Calculated properties

Formula	Space group	Functional	Result	experiment
Li<sub>2</sub>NpTiS<sub>4</sub> (lithium neptunium titanium sulfide)	P2/m	r2SCAN shifted to the HSE06 gap	calculated absorption onset relative to the band gap 0.30 eV; direct absorption edge (α = 10 μm⁻¹) 0.52 eV; direct contribution to the absorption coefficient at 589 nm 5.9 per μm; maximum theoretical PV efficiency for a 0.5-micrometer-thick absorber (direct absorption only) 0.7 %	-
Tm<sub>2</sub>Co<sub>3</sub>Si<sub>5</sub> (thulium cobalt silicide)	C2/c	DFT-r2SCAN	Tm 5d PDOS at E<sub>F</sub> (states/eV/Tm atom) 0.35; Co 3d PDOS at E<sub>F</sub> (states/eV/Co atom) 0.61; Si 3p PDOS at E<sub>F</sub> (states/eV/Si atom) 0.17	-
CoRh<sub>2</sub>Zn intermetallic	Fm-3m	DFT-r2SCAN	plasma frequency 5.10 eV; root-mean-square Fermi velocity 3.98 ×10⁵ m/s; bulk resistivity × electron mean free path 10.6 ×10⁻¹⁶ Ω m²; spin polarization of the current 50 %	-
orthorhombic CaZrO3	Pnma	DFT-r2SCAN	mass density 4.62 g/cm^3; E<sub>compound</sub> − E<sub>competing</sub> phases -20 meV per atom; atomization energy per atom 6.85 eV atom⁻¹	density 4.621 g/cm³ (perovskite type, X-ray cell volume)
Zr<sub>4</sub>TaAl<sub>3</sub> intermetallic	I4/mcm	DFT-r2SCAN	modulus of elasticity in shear 59 GPa; tensile modulus 152 GPa	-
Bi<sub>6</sub>NbO<sub>12</sub> (bismuth niobium oxide)	R-3	DFT-r2SCAN	bulk modulus 76 GPa	-
Ba<sub>3</sub>Te<sub>2</sub>F<sub>2</sub>	C2/m	r2SCAN+rVV10 shifted to the HSE06 gap	direct absorption edge (α = 1 μm⁻¹) 2.93 eV; calculated absorption onset relative to the band gap 0.33 eV; direct absorption edge (α = 10 μm⁻¹) 3.16 eV; direct contribution to the absorption coefficient at 589 nm 0.00 per μm; maximum theoretical PV efficiency for a 0.5-micrometer-thick absorber (direct absorption only) 4.8 %	-
CeAg3Br8	R-3m	DFT-HSE06	largest magnitude of the magnetisation integrated over one Br-centred atomic sphere 0.18 Bohr magnetons; largest magnitude of the magnetisation integrated over one Ag-centred atomic sphere 0.12 Bohr magnetons	-
C<sub>12</sub>H<sub>8</sub>CdN<sub>2</sub>O<sub>5</sub>	P-1	r2SCAN+rVV10	electron effective mass 3.20 m_0	-
Sr2AgN	R3m, rhombohedral	r2SCAN+rVV10	m<sub>h</sub>* (ab plane) 0.49 m_0; effective hole mass along the crystallographic c axis 7.2 m_0	-
TiCrIrAl intermetallic	F-43m	r2SCAN + spin-orbit coupling	spin magnetisation 0.41 T	-
TiGeO<sub>4</sub>	Cmmm	DD-r2SCANH with spin-orbit coupling	DD-r2SCANH minimum direct gap minus fundamental gap 0.00 eV	-
Ba2TiGeO6	Fm-3m	OFR2	enthalpy of formation -2.79 eV atom⁻¹	-
Pd8Al2Sn	C2/m	DFT-r2SCAN	optical absorption per unit volume of a small spherical particle in water between 400 and 700 nm 22 μm²/μm³; optical absorption per unit volume of a small spherical particle in water between 700 and 1350 nm 5.3 μm²/μm³	-
ScBr<sub>2</sub>Cl	C2/m	r2SCAN+D4	calculated lowest direct bandgap 3.00 eV	-
SrFeIrAs<sub>2</sub> (strontium iron iridium arsenide)	I-4m2	DFT-r2SCAN	occupation n_3d per Fe atom 6.7; Fe 3d-band center vs. E<sub>F</sub> (occupied states) -3.15 eV; occupation n_5d per Ir atom 8.1; Ir 5d-band center vs. E<sub>F</sub> (occupied states) -3.39 eV; occupation n_4s per As atom 1.7; As 4s-band center vs. E<sub>F</sub> (occupied states) -12.02 eV	-